Simulation summary

Task: estimate the r2SCAN result for As₂Ni₄SbSr (space group P4/mmm).
Answer: E_above_hull 100 meV atom⁻¹, cohesive energy E_c 4.04 eV atom⁻¹, DOS at E_F 0.70 per eV per atom, unrenormalized Sommerfeld coefficient γ_0 13.12 mJ/(mol K²), mass density 6.98 g/cm^3 and formation energy per atom including spin-orbit coupling -0.452 eV atom⁻¹

Task: estimate the r2SCAN result for InPO4 (space group I41/amd).
Answer: mean linear expansion coefficient α at 300 K 5.818 ×10⁻⁶ K⁻¹, in-plane (⊥ c) coefficient of linear thermal expansion at 300 K 7.179 ×10⁻⁶ K⁻¹, linear thermal expansion coefficient parallel to the c axis at 300 K 3.098 ×10⁻⁶ K⁻¹, mode-averaged Grüneisen parameter at T = 300 K 1.058, heat capacity C_p at 300 K 100.44 J/(mol K) and S(298.15 K) 97.02 J/(mol K)

Q: What does r2SCAN give for AlCuY (space group Pnma)?
A: The E_above_hull is 25 meV atom⁻¹, the cohesive energy E_c is 4.33 eV atom⁻¹, the DOS at E_F is 0.62 per eV per atom, the unrenormalized Sommerfeld coefficient γ_0 is 4.38 mJ/(mol K²) and the mass density is 5.17 g/cm^3.

Q: What does r2SCAN give for AuInTi₂ (space group P4/mmm)?
A: The E_above_hull is 36 meV atom⁻¹, the cohesive energy E_c is 4.16 eV atom⁻¹, the DOS at E_F is 0.52 per eV per atom, the unrenormalized Sommerfeld coefficient γ_0 is 4.88 mJ/(mol K²), the mass density is 9.35 g/cm^3 and the formation energy per atom including spin-orbit coupling is -0.386 eV atom⁻¹.